Computed values

HSE gives N on S's site in Ba3TiS5 [I4/mcm] (site 16l at 0.15 0.65 0.35) a (+/-) transition level above the valence band of 0.49 eV and a (+/-) transition level below the conduction band of 1.72 eV.
HISS predicts that monoclinic La2GeS5 [P21/c, #14] has a band gap calculated with HISS of 3.41 eV and a calculated difference between the lowest direct and fundamental band gaps (E_dir − E_g) in HISS of 0.20 eV.
r2SCAN+SOC predicts that cubic MnNb [Pm-3m, #221] has a mean density of states in a window of roughly ±0.2 eV centred on E_F of 0.300 states/eV per atom.
r2SCAN+rVV10 shifted to the HSE06 gap gives monoclinic Rb2NpS3 [C2/m, #12] a n(589 nm, E ⊥ ab) of 2.11, a refractive index n_b at 589 nm of 2.28 and a RI at 589 nm (along a) of 2.36.
r²SCAN gives Ti2Fe2RhIrGa2 [P-4m2] a ρλ along the worst axis of 873 ×10⁻¹⁶ Ω m².
r²SCAN predicts that tetragonal BaH(OH) [P4/nmm, #129] has an electron effective mass of 0.53 mₑ.
r2SCAN+U shifted to the HSE06 gap predicts that monoclinic MgCo4O8 [C2/m, #12] has a refractive index at 589 nm approximately along c* of 2.34, a refractive index n_b at 589 nm of 2.90 and a refractive index n at 3° from [100] (λ = 589 nm) of 2.95.
r²SCAN gives rhombohedral Ba6RhP [R-3, #148] an E_coh per atom of 3.06 eV atom⁻¹ and a crystal density of 3.95 g cm⁻³.
r²SCAN predicts that hexagonal Zr3NiPdPtAl3 [P-6, #174] has a d_NN(Ni–Al) of 2.47 angstrom, a d_NN(Pd–Al) of 2.73 angstrom, a d_NN(Pt–Al) of 2.74 angstrom and a d_NN(Zr–Pt) of 2.80 angstrom.
r²SCAN predicts that trigonal Pd2Pt7 [P-31m, #162] has a bulk modulus B_0 of 245 GPa.
r²SCAN predicts that rhombohedral SrCu4As2 [R-3m, #166] has a reflectivity (450 nm) of 44 %, a reflectivity (550 nm) of 49 %, a reflectivity (633 nm) of 49 % and a reflectivity (650 nm) of 49 %.
r²SCAN gives orthorhombic GdRuO4(110) surface [Pca21, #29] a surface IP of 5.51 eV.